We ran r²SCAN on PaNi₄InH (F4̄3m, No. 216) and found that its volume of the unit cell (28 atoms) is 360.6 Å³.
When Co3AlFe2 (P-3m1) is calculated with EAM (force field), the volume of the unit cell (Z = 1) is 71.15 Å³ and the volume per atom is 11.86 Å³.